DFT results

We ran r²SCAN on HfFeRhAl (F-43m) and found that its mean phonon frequency is 210 cm-1, its Debye temperature of the mean phonon frequency is 403 K, its widest phonon gap is 42 cm-1, its zero point energy is 39.1 meV/atom and its isochoric specific heat at 298 K is 0.250 J/(g K).
We ran r²SCAN on Ba2MgAu4Ga3 (P-4m2) and found that its quadrupole coupling size (Mg) is 6.53 MHz and its highest NQR line (Mg) is 1.96 MHz.
We ran r²SCAN on MgCuAu2 (Fm-3m) and found that its plasma frequency is 8.67 eV, its rms Fermi velocity is 12.9 ×10⁵ m/s and its resistivity times mean free path is 8.52 ×10⁻¹⁶ Ω m².
When Sr3InCrO6 (R-3c) is calculated with r2SCAN+U, the bulk modulus is 120 GPa.
When Hf2ZrSSe5 (Cm) ((001) in-plane biaxial strain of +2%) is calculated with HSE06+D3, the volume is 26.0 Å³ per atom.
When stillwellite-type barium borophosphate is calculated with r2SCAN+rVV10, the net magnetic moment is 0.00 μB per atom.
When Ga3P2Sb (Cm) is calculated with AM05 (remark: doubtful: it includes the strain energy of another functional's geometry), the formation energy is -0.25 eV per atom.
We ran OFR2 on barium platinate (BaPtO3) (P63/mmc) and found that its calculated band gap is 1.78 eV.
When Sn2SiGeO8 (I-4m2) is calculated with HSE06, the density is 5.898 g/cm³, the mean distance to the nearest neighbour is 1.749 Å, the lattice constant a is 6.507 Å, the lattice constant c is 6.199 Å and the mean distance from the Sn site to its 8 nearest neighbours is 2.182 Å.
When Rb3MgCd2Cl9 (P-3m1) is calculated with r2SCAN+rVV10, the mean Bader charge (Rb) is 0.89 e, the mean Bader charge (Mg) is 1.74 e, the mean Bader charge (Cd) is 1.25 e and the mean Bader charge (Cl) is -0.77 e.
We ran r2SCAN+U on Ba2CuUO6 (I4/mmm) and found that its mean Bader charge (Ba) is 1.61 e, its mean Bader charge (Cu) is 1.23 e, its mean Bader charge (U) is 2.87 e and its mean Bader charge (O) is -1.22 e.
We ran GGA-PBEsol on HfNb2Si2C5 (R3m) (remark: without LO-TO splitting) and found that its highest zone-center phonon frequency is 812 cm⁻¹.
We ran r²SCAN on Sc3NiB7 (Cmcm) and found that its interband ε2 (0.5 eV) is 69, its interband ε2 (0.75 eV) is 51, its interband ε2 (1 eV) is 24, its interband ε2 (1.25 eV) is 16, its interband ε2 (1.5 eV) is 13 and its interband ε2 (2 eV) is 12.
We ran HSE06+SOC on holes in α-gallium germanium telluride and found that its Seebeck coefficient at 900 K (doping 1e+18 per cm³) is 369 μV/K, its Seebeck coefficient at 900 K (doping 1e+19 per cm³) is 296 μV/K and its Seebeck coefficient at 900 K (doping 1e+20 per cm³) is 130 μV/K.
When FePbGe (Ima2) is calculated with GGA-PBEsol, the volume is 17.4 Å³ per atom.
When cobalt(II) telluride (CoTe) (P63/mmc) is calculated with r²SCAN, the formation energy is -0.04 eV per atom. Measurements on it find a formation enthalpy of -39 kJ/mol (298 K).
We ran r²SCAN on a lithium-for-gallium substitution adjacent to a boron-for-gallium substitution (LiGa–BGa) in gallium nitride (GaN) (remark: the host may rearrange around B_Ga–Li_Ga(+1)) and found that its binding energy (positive if they attract) (B_Ga(0) + Li_Ga(+1) → B_Ga–Li_Ga(+1)) is 0.35 eV.
When Zr5Ge3 (P63/mcm) is calculated with HSE06+D3, the lattice constant a is 7.952 Å and the lattice constant c is 5.480 Å. In experiments on it, a = 7.99 Å (Mn5Si3 type, at 31.2% Ge).
We ran PBEsol+DMFT on MgV2O5 (Cmcm) and found that its largest lasting moment of a d shell in the paramagnet is 1.019 μB and its largest instantaneous moment of a d shell is 1.593 μB.
We ran r²SCAN on MgMo6S8 (R-3) and found that its bulk modulus is 74 GPa.
When BaY3Ru (P63/mmc) is calculated with GGA-PBEsol, the volume is 31.7 Å³ per atom.
When amorphous 51.8In2O3·30Ga2O3·18.2ZnO is calculated with r2SCAN+rVV10 (remark: a learned potential made the glass; this method failed its lab check; its conductivities tend to be low), the Allen-Feldman thermal conductivity (100 K) is 0.443 W/(m K), the Allen-Feldman thermal conductivity (150 K) is 0.575 W/(m K), the Allen-Feldman thermal conductivity (200 K) is 0.664 W/(m K), the Allen-Feldman thermal conductivity (250 K) is 0.726 W/(m K), the Allen-Feldman thermal conductivity (400 K) is 0.820 W/(m K) and the Allen-Feldman thermal conductivity (500 K) is 0.847 W/(m K).
We ran GGA-PBEsol on Sc2AlN3 (I4/mmm) (at 1.5 GPa) and found that its lowest optical phonon at the zone centre (negative if imaginary) is 151.2 cm⁻¹.
We ran r²SCAN on C4H10N2Se4 (P21/c) and found that its density of states within about 0.4 eV of the Fermi level is 0.116 states/eV per atom.